AuAgBaSe<sub>2</sub> (Cmme, No. 67), free carriers (electrons) by r2SCAN + spin-orbit coupling (remark: The undoped crystal's own electrons and holes change the coefficient by 10 μV/K or more up to 10¹⁸ per cm³ at 900 K, and the second set's often at heavier doping and lower temperature too. Those values hang on the gap, and on giving electrons and holes the same relaxation time. r2SCAN usually makes a gap too narrow. HSE06 gives these bands a gap of 1.26 eV) -> Seebeck coefficient α for a doping density of 1e+18/cm³ at 600 K -606 μV/K, Seebeck coefficient α for a doping density of 1e+19/cm³ at 600 K -409 μV/K, Seebeck coefficient α for a doping density of 1e+20/cm³ at 600 K -224 μV/K, Seebeck coefficient α for a doping density of 1e+21/cm³ at 600 K -87 μV/K
MgMnS2 (Pmn21) by r2SCAN+rVV10 -> E<sub>f</sub> -1.33 eV/atom
Bi<sub>2</sub>NiLa<sub>4</sub> (I4/mmm, No. 139) by r2SCAN+rVV10 -> ⟨ε<sub>2</sub>^inter⟩ (800–2500 nm) 22
Ti3HfCN3 (P4mm) by MACE-MPA-0 (machine-learned potential) -> C44 151.6 GPa, Poisson's ratio (Voigt–Reuss–Hill average) 0.235, longitudinal acoustic velocity (polycrystalline average) 8.140 km s⁻¹, polycrystalline shear wave velocity 4.792 km s⁻¹, Debye characteristic temperature from elastic data 724.9 K
BeCd<sub>4</sub>S<sub>5</sub> (I-4, No. 82) by r²SCAN -> phonon cutoff frequency 507 1/cm, zone-center wavenumber ν<sub>LO</sub> of the highest longitudinal mode 507 1/cm, DOS-weighted average phonon frequency ω<sub>av</sub> 213 1/cm, Debye temperature from the mean phonon frequency 408 K, maximum phonon gap 143 1/cm, energy of zero-point lattice vibrations 39.6 meV/atom
Rh<sub>5</sub>Ti (Cmmm, No. 65) by r²SCAN -> ε″ (interband, 0.5 eV) 146, ε″ (interband, 0.75 eV) 99, ε″ (interband, 1 eV) 73, ε″ (interband, 1.25 eV) 61, ε″ (interband, 1.5 eV) 52, ε″ (interband, 2 eV) 39
C4H10N8O6Sr (P-1) by r2SCAN + spin-orbit coupling -> energy separation of the spin-split valence bands 0.00 meV, valence-band spin-splitting coefficient α 0.00 eV Å, spin-splitting energy ΔE (CB) 0.00 meV, spin-splitting strength α in the conduction band 0.00 eV Å
NpY<sub>2</sub>K<sub>3</sub>Te<sub>6</sub> (C2/m, No. 12) by r2SCAN+rVV10 -> volume 35.6 A^3/atom
Al<sub>4</sub>C<sub>2</sub>SeS (I-4, No. 82) by r²SCAN -> high-frequency dielectric constant 6.32, ionic contribution to the dielectric constant 4.01, index of refraction 2.51, optical anisotropy Δn 0.073, normal-incidence reflectivity from ε<sub>∞</sub> 0.186, electronic polarizability α<sub>e</sub> 19.3 Å³ per formula unit
HgGa4P4Se (R3m), Ni on Ga's site, site 3a at 0 0 0.59, in the growth that favours it most by r2SCAN with HSE06 band edges -> defect formation enthalpy with the Fermi energy at midgap 1.22 eV
calcium metagermanate wollastonite (P-1, No. 2), hole transport by r2SCAN + spin-orbit coupling (remark: The holes are so heavy that they may hop rather than move in bands, which the calculation assumes) -> peak relaxation-time-normalized power factor at 300 K 3.8 ×10¹⁰ W/(m K² s), peak relaxation-time-normalized power factor at 600 K 4.8 ×10¹⁰ W/(m K² s), peak relaxation-time-normalized power factor at 900 K 5.3 ×10¹⁰ W/(m K² s)
SrBa<sub>4</sub>B<sub>3</sub>N<sub>6</sub> (Im-3m, No. 229) by r²SCAN -> color coordinate L* 37, colour parameter a* 4, CIE b* -8, chroma C* 9